We ran r²SCAN+D4 on CuGaF4 (P21/c) and found that its shear modulus is 19 GPa and its Young's modulus is 48 GPa.
When LaAc5P6 (C2/m) is calculated with r²SCAN+rVV10 shifted to the HSE06 gap, the refractive index at long wavelengths is 3.66, the electronic permittivity is 13.4, the refractive index at 589 nm is 3.02, the birefringence at long wavelengths is 0.007, the birefringence at 589 nm is 0.004 and the onset of direct absorption at 1 per μm is 0.67 eV.
When Co2VAl(110) surface (Fm-3m) (terminated by Co2VAl over Co2VAl) is calculated with r²SCAN, the tensile surface stress averaged over directions is 2.3 N/m.
We ran r²SCAN+rVV10 with HSE06 band edges on an Al (110) contact to α-In2Se3 monolayer (tetrahedral In down) (remark: the sheet didn't stay whole; this method failed a lab check: a barrier's change between two contacts, against spectra) and found that its electron barrier is 0.296 eV and its hole barrier is 1.24 eV.
When Al8P4As3Sb (P3m1) (-1.5% strain applied along the [11-20] axis) is calculated with SevenNet-0 (machine-learned potential), the lowest optical phonon at the zone centre (negative if imaginary) is 32.15 cm⁻¹.
When electrons as charge carriers in FeSi-type cobalt monosilicide is calculated with r²SCAN+SOC (remark: The undoped crystal's own electrons and holes change the coefficient by 10 μV/K or more up to 10²⁰ per cm³ at 300 K, up to 10²¹ at 600 K and up to 10²¹ at 900 K, and the second set's often at heavier doping and lower temperature too. Those values, of which some even have their sign reversed, hang on the overlap, and on giving electrons and holes the same relaxation time. HSE06 gives these bands no gap), the Seebeck coefficient at 300 K (doping 1e+18 per cm³) is 10 μV/K, the Seebeck coefficient at 300 K (doping 1e+19 per cm³) is 9 μV/K, the Seebeck coefficient at 300 K (doping 1e+20 per cm³) is -1 μV/K and the Seebeck coefficient at 300 K (doping 1e+21 per cm³) is -44 μV/K.
When MnOF (C2/m) (300 K) is calculated with r²SCAN+U, the median speed (heat carriers along the worst direction) is 2.0 km/s and the median lifetime (heat carriers along the worst direction) is 5.2 ps.
When Fe3Pt (Cu3Au (L1_2) type, ordered, Pm-3m) is measured, the saturation moment per atom is 2.2 μB (extrapolated to 0 K, magnetization). We ran PBEsol+SOC on Fe3Pt (Pm-3n) (spins parallel) and found that its net magnetic moment is 2.10 μB/atom.
We ran r²SCAN on NbCuGe2 (P4/nmm) and found that its states at the Fermi level is 0.26 per eV per atom.
We ran r²SCAN on Na2MnNp2S6 (C2/m) and found that its hole mass (along b) is 9.3 m_e, its hole mass (at 12° from [101]) is 21 m_e and its hole mass (at 10° from [10−1]) is 24 m_e.
We ran GAM on GaAlIn3BAs6 (Cm) and found that its formation energy is 0.09 eV/atom.
When TlV5S8 (Cm) is calculated with r²SCAN, the theoretical least direct gap is 0.48 eV and the theoretical band gap with spin-orbit coupling is 0.28 eV.
When Ga in place of Si at the interface of Ti3SiC2(0001) on 4H-SiC(0001) (0.76×10¹⁴ per cm²) is calculated with r²SCAN (remark: the reference site may not be converged; an idealized interface; this method failed its lab check on Si and Ge), the segregation energy (from the interior of 4H-SiC) is -0.46 eV and the segregation energy (from the interior of Ti3SiC2) is 1.02 eV.
We ran r²SCAN on BeSnPBi (Cc) and found that its volume is 24.7 Å³/atom.
We ran r²SCAN+rVV10 on a-PSeS (atomic ratio P:Se:S = 5:51:44) (remark: a learned potential made the glass) and found that its harmonic heat capacity (500 K) is 0.430 J/(g K) and its harmonic heat capacity (600 K) is 0.435 J/(g K).
When V2PdCu (P4/mmm) is calculated with HSE, the theoretical band gap is 0.00 eV.
When SrCaAl2 (Amm2) is calculated with GGA-PBEsol, the lowest optical phonon at the zone centre (negative if imaginary) is 117.8 cm⁻¹.
When Sr3Bi2O (Cmcm) is calculated with r²SCAN+rVV10, the shear modulus is 22.8 GPa, the Young's modulus is 57.2 GPa, the Poisson ratio is 0.25, the density is 6.32 g/cm³, the hydrostatic bulk modulus is 38.5 GPa and the universal anisotropy index is 0.31.
We ran r²SCAN on Ca4Mg4Fe3H22 (P-43m) and found that its electronic permittivity is 4.35, its ionic permittivity is 10.1, its refractive index is 2.09, its birefringence is 0.000, its reflectance below the gap is 0.124 and its electronic polarisability is 36.8 Å³ per formula unit.
When NbPtAuZn (P4mm) is calculated with r²SCAN, the plasma frequency is 5.41 eV, the rms Fermi velocity is 6.05 ×10⁵ m/s, the resistivity times mean free path is 10.8 ×10⁻¹⁶ Ω m², the lowest plasma frequency is 4.04 eV, the highest plasma frequency is 5.98 eV and the resistivity times mean free path along best axis is 9.32 ×10⁻¹⁶ Ω m².
When a substitutional F impurity at the Se site (F_Se) in GaPSeS3 (P1) is calculated with DD-RSH-CAM, the transition level above valence band (+1/-1) is 2.06 eV and the transition level below conduction band (+1/-1) is 1.61 eV.
We ran r²SCAN on RuCuZn (P4/nmm) and found that its nearest neighbours (Cu–Cu) is 2.49 Å, its nearest neighbours (Cu–Zn) is 2.54 Å and its nearest neighbours (Ru–Ru) is 2.56 Å.
When C17H20O2 (P-1) is calculated with r²SCAN+rVV10, the mean electron effective mass is 20.00 m_e.
We ran r²SCAN on Ca on Ga's site next to a vacancy of O in β-Ga2O3 (C2/m) and found that its binding energy (positive if they attract) (Ca_Ga(+1) + v_O(+2) → Ca_Ga–v_O(+3)) is 0.93 eV, its binding energy (positive if they attract) (Ca_Ga(0) + v_O(+2) → Ca_Ga–v_O(+2)) is 0.71 eV, its binding energy (positive if they attract) (Ca_Ga(-1) + v_O(+2) → Ca_Ga–v_O(+1)) is 1.14 eV and its binding energy (positive if they attract) (Ca_Ga(-1) + v_O(0) → Ca_Ga–v_O(-1)) is 0.53 eV.